Calculated properties

CaAcInBr₆ [#163] / r²SCAN+rVV10 / E_above_hull 93 meV/atom / cohesive energy 3.86 eV/atom / density ρ 4.18 g/cc / formation energy E_f calculated with spin–orbit coupling (SOC) -1.897 eV/atom
strontium magnesium tetrafluoride (SrMgF₄) [#4] / r2SCAN / E_above_hull 16 meV/atom / cohesive energy 5.19 eV/atom / density ρ 3.94 g/cc [lab value: SrMgF4 (Cmcm): density 3.9 g/cm³ (X-ray density, X-ray powder diffraction)]
NaCaFeAmO₆ [#216] / r²SCAN+U / E_above_hull 136 meV/atom / density ρ 5.94 g/cc / formation energy E_f calculated with spin–orbit coupling (SOC) -2.304 eV/atom
LiNpSn2Cl8 [P-1] / r²SCAN+U / E_above_hull 68 meV/atom / density ρ 3.63 g/cc
urusovite CuAlO(AsO₄) / r2SCAN / E_above_hull 0.0 meV/atom / cohesive energy 4.89 eV/atom / density ρ 3.92 g/cc [lab value: density 3.93 g/cm³ (urusovite, calculated from X-ray cell)]
HfZr2Se6 [P-3m1] / r²SCAN+rVV10 / E_above_hull 1 meV/atom / cohesive energy 5.43 eV/atom / density ρ 6.04 g/cc / formation energy E_f calculated with spin–orbit coupling (SOC) -1.560 eV/atom
CoSbAs [P21/c] / r2SCAN / E_above_hull 0.0 meV/atom / cohesive energy 3.59 eV/atom / density ρ 8.05 g/cc / formation energy E_f calculated with spin–orbit coupling (SOC) -0.211 eV/atom
MnBO₃ [#15] / r²SCAN+U / E_above_hull 0.0 meV/atom / density ρ 4.13 g/cc